{"compound": "Ni9O14", "space_group": "No. 12", "system": "temperature: 300", "method": "Boltzmann equation in r2SCAN+U", "remark": "without scattering by spins", "average lattice thermal conductivity at 300 K from the Boltzmann transport equation with r2SCAN+U [W/mK]": 24.48, "r2SCAN+U phonon thermal conductivity at 300 K in the direction of poorest heat conduction [W/mK]": 5.58, "r2SCAN+U anisotropy ratio (max/min) of the lattice thermal conductivity at 300 K": 8.5}